Q: What does r²SCAN give for Pd7ZrAs2 (#139)?
A: The volume of the conventional unit cell (Z = 2) is 330.0 Å³ and the volume per atom is 16.50 Å³.